DFT results

tetragonal MgGeN2 in I-42d, No. 122, electrons / r2SCAN + spin-orbit coupling / S at carrier concentration 1e+18 cm⁻³ and T = 900 K: -462 uV/K / S at carrier concentration 1e+19 cm⁻³ and T = 900 K: -268 uV/K / S at carrier concentration 1e+20 cm⁻³ and T = 900 K: -105 uV/K
ZnTe in Cmcm, holes / r2SCAN + spin-orbit coupling (remark: The undoped crystal's own electrons and holes change the coefficient by 10 μV/K or more up to 10²¹ per cm³ at 300 K, up to 10²¹ at 600 K and up to 10²¹ at 900 K, and the second set's often at heavier doping and lower temperature too. Those values hang on the overlap, and on giving electrons and holes the same relaxation time. r2SCAN can close a real gap) / S at carrier concentration 1e+18 cm⁻³ and T = 900 K: 20 uV/K / S at carrier concentration 1e+19 cm⁻³ and T = 900 K: 20 uV/K / S at carrier concentration 1e+20 cm⁻³ and T = 900 K: 20 uV/K / S at carrier concentration 1e+21 cm⁻³ and T = 900 K: 20 uV/K
trigonal indium selenide In2Se3 in P-3m1, No. 164, electrons / HSE06 + spin-orbit coupling / S at carrier concentration 1e+18 cm⁻³ and T = 900 K: -201 uV/K / S at carrier concentration 1e+19 cm⁻³ and T = 900 K: -291 uV/K / S at carrier concentration 1e+20 cm⁻³ and T = 900 K: -181 uV/K
tetragonal sodium palladium hydride Na2PdH2 in I4/mmm, No. 139, holes / r2SCAN + spin-orbit coupling (remark: The undoped crystal's own electrons and holes change the coefficient by 10 μV/K or more up to 10²⁰ per cm³ at 300 K, up to 10²¹ at 600 K and up to 10²¹ at 900 K, and the second set's often at heavier doping and lower temperature too. Those values, of which some even have their sign reversed, hang on the overlap, and on giving electrons and holes the same relaxation time. r2SCAN can close a real gap. HSE06 gives these bands no gap) / S at carrier concentration 1e+18 cm⁻³ and T = 900 K: -55 uV/K / S at carrier concentration 1e+19 cm⁻³ and T = 900 K: -55 uV/K / S at carrier concentration 1e+20 cm⁻³ and T = 900 K: -53 uV/K / S at carrier concentration 1e+21 cm⁻³ and T = 900 K: 20 uV/K